Within PBEsol, a cadmium-for-germanium substitution (CdGe) (site 2 of 3) in wollastonite-type calcium metagermanate (1 of 6 replaced) is found to have an energy of substitution of 6.65 eV.